Computed values

[r²SCAN] Sc2Co3Ge4 (Cmce): resistivity times mean free path along worst axis = 58.9 ×10⁻¹⁶ Ω m²
[r²SCAN+rVV10] GaGeTe3 (Cmc21): resistivity times mean free path along worst axis = 62.0 ×10⁻¹⁶ Ω m²
[r²SCAN] Sr2CuTiSe5 (Cmc21): resistivity times mean free path along worst axis = 187 ×10⁻¹⁶ Ω m²
[r²SCAN] YCu₄P₂ (#136): resistivity times mean free path along worst axis = 20.8 ×10⁻¹⁶ Ω m²
[r²SCAN] Ba3Zn4Ge4 (Immm): resistivity times mean free path along worst axis = 220 ×10⁻¹⁶ Ω m²
[r²SCAN] V₁₂FeGa₃ (#47): resistivity times mean free path along worst axis = 17.2 ×10⁻¹⁶ Ω m², spin polarisation of current = -10 %
[r²SCAN] Li₄RhH₄ (#87): resistivity times mean free path along worst axis = 25.2 ×10⁻¹⁶ Ω m²
[r²SCAN] Sr₃Ca₅ (#166): resistivity times mean free path along worst axis = 50.1 ×10⁻¹⁶ Ω m², spin polarisation of current = -15 %
[r²SCAN] ScIrIn₂ (#63): resistivity times mean free path along worst axis = 18.2 ×10⁻¹⁶ Ω m²
[r²SCAN+rVV10] La₄IrTeSe₂ (#10): resistivity times mean free path along worst axis = 50.3 ×10⁻¹⁶ Ω m²
[r²SCAN] Pt₄CuAl₃ (#139): resistivity times mean free path along worst axis = 20.3 ×10⁻¹⁶ Ω m²
[r²SCAN] Zr₄PSe₅ (#12): resistivity times mean free path along worst axis = 99.3 ×10⁻¹⁶ Ω m²